DFT results

HSE06 + spin-orbit coupling predicts that mobile holes (h⁺) in lapieite (NiCuSbS$_{3}$) has a largest ratio of power factor to scattering time at 300 K with a thermopower of at least 100 μV/K in magnitude of 14 ×10¹⁰ W/(m K² s). r2SCAN + spin-orbit coupling predicts that negative charge carriers (e⁻) in AlBa$_{2}$Te$_{4}$ (P2$_{1}$/m) (remark: The undoped crystal's own electrons and holes change the coefficient by 10 μV/K or more up to 10²¹ per cm³ at 300 K, up to 10²¹ at 600 K and up to 10²¹ at 900 K, and the second set's often at heavier doping and lower temperature too. Those values, of which some even have their sign reversed, hang on the overlap, and on giving electrons and holes the same relaxation time. r2SCAN can close a real gap. HSE06 gives these bands no gap) has a peak relaxation-time-normalized power factor at 300 K of 2.9 ×10¹⁰ W/(m K² s), a peak relaxation-time-normalized power factor at 600 K of 0.0011 ×10¹⁰ W/(m K² s) and a peak relaxation-time-normalized power factor at 900 K of 0.00045 ×10¹⁰ W/(m K² s). HSE06 + spin-orbit coupling gives mobile holes (h⁺) in ScBiTe$_{3}$ (R3m) a peak relaxation-time-normalized power factor at 300 K of 4.9 ×10¹⁰ W/(m K² s), a peak relaxation-time-normalized power factor at 600 K of 15 ×10¹⁰ W/(m K² s) and a peak relaxation-time-normalized power factor at 900 K of 27 ×10¹⁰ W/(m K² s). r2SCAN + spin-orbit coupling gives electrons in Bi2MoO6 (Cmce) (remark: The undoped crystal's own electrons and holes change the coefficient by 10 μV/K or more up to 10¹⁹ per cm³ at 600 K and up to 10¹⁹ at 900 K, and the second set's often at heavier doping and lower temperature too. Those values hang on the gap, and on giving electrons and holes the same relaxation time. r2SCAN usually makes a gap too narrow) a peak relaxation-time-normalized power factor at 300 K of 7.0 ×10¹⁰ W/(m K² s), a peak relaxation-time-normalized power factor at 600 K of 14 ×10¹⁰ W/(m K² s) and a peak relaxation-time-normalized power factor at 900 K of 19 ×10¹⁰ W/(m K² s). r2SCAN + spin-orbit coupling gives negative charge carriers (e⁻) in Mo$_{2}$GaLiO$_{8}$ (P$\bar{1}$) (remark: The electrons are so heavy that they may hop rather than move in bands, which the calculation assumes) a peak relaxation-time-normalized power factor at 300 K of 7.8 ×10¹⁰ W/(m K² s), a peak relaxation-time-normalized power factor at 600 K of 9.2 ×10¹⁰ W/(m K² s) and a peak relaxation-time-normalized power factor at 900 K of 9.8 ×10¹⁰ W/(m K² s). r2SCAN + spin-orbit coupling predicts that mobile holes (h⁺) in HfTe$_{5}$ (Cmcm) (remark: The undoped crystal's own electrons and holes change the coefficient by 10 μV/K or more up to 10¹⁹ per cm³ at 300 K, up to 10²⁰ at 600 K and up to 10²⁰ at 900 K, and the second set's often at heavier doping and lower temperature too. Those values, of which some even have their sign reversed, hang on the gap, and on giving electrons and holes the same relaxation time. r2SCAN can close a real gap. HSE06 gives these bands a gap of 0.06 eV) has a largest ratio of power factor to scattering time at 300 K with a thermopower of at least 100 μV/K in magnitude of 6.9 ×10¹⁰ W/(m K² s). r2SCAN + spin-orbit coupling predicts that negative charge carriers (e⁻) in Zn$_{2}$GeO$_{4}$ (P4$_{1}$22) has a peak relaxation-time-normalized power factor at 600 K of 5.9 ×10¹⁰ W/(m K² s) and a peak relaxation-time-normalized power factor at 900 K of 11 ×10¹⁰ W/(m K² s). HSE06 + spin-orbit coupling predicts that mobile holes (h⁺) in chalcopyrite-type SnZnP$_{2}$ has a peak relaxation-time-normalized power factor at 300 K of 14 ×10¹⁰ W/(m K² s), a peak relaxation-time-normalized power factor at 600 K of 42 ×10¹⁰ W/(m K² s) and a peak relaxation-time-normalized power factor at 900 K of 74 ×10¹⁰ W/(m K² s). r2SCAN + spin-orbit coupling gives holes in BaPtO₂ (Cmcm, No. 63) (remark: The undoped crystal's own electrons and holes change the coefficient by 10 μV/K or more up to 10¹⁸ per cm³ at 900 K, and the second set's often at heavier doping and lower temperature too. Those values hang on the gap, and on giving electrons and holes the same relaxation time. r2SCAN usually makes a gap too narrow. HSE06 gives these bands a gap of 1.85 eV) a peak relaxation-time-normalized power factor at 300 K of 43 ×10¹⁰ W/(m K² s), a peak relaxation-time-normalized power factor at 600 K of 59 ×10¹⁰ W/(m K² s) and a peak relaxation-time-normalized power factor at 900 K of 68 ×10¹⁰ W/(m K² s). r2SCAN + spin-orbit coupling gives negative charge carriers (e⁻) in InZnAsSe (R3m) (remark: The undoped crystal's own electrons and holes change the coefficient by 10 μV/K or more up to 10¹⁸ per cm³ at 900 K, and the second set's often at heavier doping and lower temperature too. Those values hang on the gap, and on giving electrons and holes the same relaxation time. r2SCAN usually makes a gap too narrow. HSE06 gives these bands a gap of 0.90 eV) a peak relaxation-time-normalized power factor at 300 K of 0.99 ×10¹⁰ W/(m K² s), a peak relaxation-time-normalized power factor at 600 K of 2.7 ×10¹⁰ W/(m K² s) and a peak relaxation-time-normalized power factor at 900 K of 5.1 ×10¹⁰ W/(m K² s). HSE06 + spin-orbit coupling gives negative charge carriers (e⁻) in Ca$_{3}$BO$_{3}$As (P6$_{3}$/mmc) a peak relaxation-time-normalized power factor at 300 K of 12 ×10¹⁰ W/(m K² s), a peak relaxation-time-normalized power factor at 600 K of 37 ×10¹⁰ W/(m K² s) and a peak relaxation-time-normalized power factor at 900 K of 59 ×10¹⁰ W/(m K² s). r2SCAN + spin-orbit coupling predicts that mobile holes (h⁺) in Zn$_{2}$GeSiAs$_{4}$ (I$\bar{4}$) (remark: The undoped crystal's own electrons and holes change the coefficient by 10 μV/K or more up to 10¹⁸ per cm³ at 900 K, and the second set's often at heavier doping and lower temperature too. Those values hang on the gap, and on giving electrons and holes the same relaxation time. r2SCAN usually makes a gap too narrow. HSE06 gives these bands a gap of 1.34 eV) has a largest ratio of power factor to scattering time at 300 K with a thermopower of at least 100 μV/K in magnitude of 7.7 ×10¹⁰ W/(m K² s) and a largest ratio of power factor to scattering time at 600 K with a thermopower of at least 100 μV/K in magnitude of 32 ×10¹⁰ W/(m K² s). HSE06 + spin-orbit coupling gives holes in Sn2IF3 (Cmcm) a largest ratio of power factor to scattering time at 300 K with a thermopower of at least 100 μV/K in magnitude of 3.8 ×10¹⁰ W/(m K² s). HSE06 + spin-orbit coupling predicts that negative charge carriers (e⁻) in BaGe$_{2}$As$_{2}$ (P4$_{2}$mc) has a peak relaxation-time-normalized power factor at 300 K of 10 ×10¹⁰ W/(m K² s), a peak relaxation-time-normalized power factor at 600 K of 27 ×10¹⁰ W/(m K² s) and a peak relaxation-time-normalized power factor at 900 K of 40 ×10¹⁰ W/(m K² s). r2SCAN + spin-orbit coupling gives holes in GeSi2O6 (C2/c) a peak relaxation-time-normalized power factor at 300 K of 6.9 ×10¹⁰ W/(m K² s), a peak relaxation-time-normalized power factor at 600 K of 14 ×10¹⁰ W/(m K² s) and a peak relaxation-time-normalized power factor at 900 K of 17 ×10¹⁰ W/(m K² s). r2SCAN + spin-orbit coupling predicts that negative charge carriers (e⁻) in MoSc$_{2}$O$_{6}$ (P4$_{2}$/mnm) has a peak relaxation-time-normalized power factor at 300 K of 11 ×10¹⁰ W/(m K² s), a peak relaxation-time-normalized power factor at 600 K of 20 ×10¹⁰ W/(m K² s) and a peak relaxation-time-normalized power factor at 900 K of 23 ×10¹⁰ W/(m K² s).